r2SCAN meta-GGA gives Cu4YLa in Immm a width of hyperbolic range of 0.00 eV and a mean interband ε2 from 800 to 2500 nm of 51.